Simulation summary

- Mo5 Tc6 Zr1 [P4/mmm, No. 123]: r²SCAN conventional cell volume 184.7 Å³, number of atoms in the cell 12, volume per atom 15.39 Å³
- β-InSe: DFT-LDA unit cell volume 224.9 Å³, number of formula units Z 4
- Al1 Br1 S1 [C2/m, No. 12]: r²SCAN+rVV10 volume of the unit cell 309.9 Å³, number of formula units Z 4
- Cu1 F1 Se1 Sr1 [P4/nmm, No. 129]: r²SCAN unit cell volume 145.1 Å³, number of atoms in the cell 8
- Ca1 S4 Sr3 [Cmmm, No. 65]: PET-OMat-S+D3(BJ) (machine-learned potential) volume of the conventional unit cell 412.0 Å³, number of formula units Z 2
- CsZr9Bi6N6 [P31m]: r²SCAN volume of the conventional unit cell (22 atoms) 488.2 Å³
- Zr5S8 [C2/m]: r²SCAN volume of the unit cell 563.9 Å³, number of atoms in the cell 26
- Ba2 O6 Pb1 Ru1 [P4/mmm, No. 123]: MACE-MPA-0 (machine-learned potential) volume of the conventional unit cell (10 atoms) 152.0 Å³
- Bi5 Sb1 Se2 Te7 [Cm, No. 8]: rVV10 unit cell volume 1034 Å³, number of atoms in the cell 30, volume per atom 34.45 Å³
- SiGeC2 [P-4m2]: GGA-PBEsol cell volume 88.73 Å³, number of atoms in the cell 8
- Ca2 In1 Pt1 [P4/mmm, No. 123]: DFT-LDA unit cell volume (4 atoms) 90.45 Å³, volume per atom 22.61 Å³
- Au2 Si2 Sr1 [I4/mmm, No. 139]: GGA-PBE unit cell volume (Z = 2) 202.5 Å³
- Ag1 Co1 [Pm-3m, No. 221]: GGA-PBE conventional cell volume 28.92 Å³, number of atoms in the cell 2
- layered perovskite Sr2MoO4 [I4/mmm, No. 139]: GGA-PBEsol cell volume (Z = 2) 193.4 Å³
- Hf3 Si2 [P4/mbm, No. 127]: r²SCAN volume of the unit cell 179.3 Å³, number of atoms in the cell 10, volume per atom 17.93 Å³
- Ga4AlN5 [Imm2]: HSE unit cell volume 223.4 Å³, number of atoms in the cell 20, volume per atom 11.17 Å³
- Sr2SnO4 [P42/ncm]: r²SCAN cell volume 416.9 Å³, number of atoms in the cell 28, volume per atom 14.89 Å³
- Co5 P5 V4 [I-4, No. 82]: r²SCAN conventional cell volume (Z = 2) 366.6 Å³
- Mo3 O12 W1 [Cm, No. 8]: HSE unit cell volume (32 atoms) 447.7 Å³
- Ga2 Sm5 Te2 [Cmce, No. 64]: r²SCAN cell volume 1018 Å³, number of formula units Z 4
- Mo1 Se4 Sn1 [P-6m2, No. 187]: PBE+D3(BJ) cell volume 133.2 Å³, number of formula units Z 1
- Mn1 Ni1 Sn1 [F-43m, No. 216]: r²SCAN volume of the conventional unit cell 205.4 Å³, number of formula units Z 4
- Bi3 Te1 Y2 [P4mm, No. 99]: r²SCAN volume of the conventional unit cell (Z = 1) 181.9 Å³
- HfAsI [P3m1]: r²SCAN+D4 unit cell volume (3 atoms) 87.48 Å³